DFT results

Sr3Al2O6 (C2/c) (temperature: 900, bands: hse06, carriers: electrons, doping: 19) was studied in AMSET without the carriers' screening of phonons (r²SCAN's bands fitted to HSE06's, with spin-orbit coupling), where its Seebeck coefficient with 10¹⁹ electrons per cm³ at 900 K by AMSET equals -315 μV/K, its peak power factor with electrons at 900 K by AMSET equals 1.7 μW/(cm K²), its peak power factor with electrons at 900 K by AMSET along the best axis equals 1.9 μW/(cm K²), its ratio of the best axis's peak power factor with electrons at 900 K by AMSET to the worst axis's at that doping equals 1.4 and its peak figure of merit with electrons at 900 K for an assumed lattice equals 0.13. barium polonide (P63/mmc) (temperature: 900, bands: hse06, carriers: electrons, doping: 19) was studied in AMSET without the carriers' screening of phonons (r²SCAN's bands fitted to HSE06's, with spin-orbit coupling), where its Seebeck coefficient with 10¹⁹ electrons per cm³ at 900 K by AMSET equals -451 μV/K, its peak power factor with electrons at 900 K by AMSET equals 11.5 μW/(cm K²), its peak power factor with electrons at 900 K by AMSET along the best axis equals 12.8 μW/(cm K²), its ratio of the best axis's peak power factor with electrons at 900 K by AMSET to the worst axis's at that doping equals 1.4 and its peak figure of merit with electrons at 900 K for an assumed lattice equals 0.68.